First-principles data

When a C dopant on a P site (C_P) in orthorhombic zinc tin phosphide ZnSnP₁₄ (space group Pnma) (crystallographic site 8d, x/a = 0.02, y/b = 0.58, z/c = 0.85) is calculated with DFT-HSE06, the trap level E_t − E_v (0/−) is 0.40 eV and the trap depth E_c − E_t (0/−) is 1.48 eV.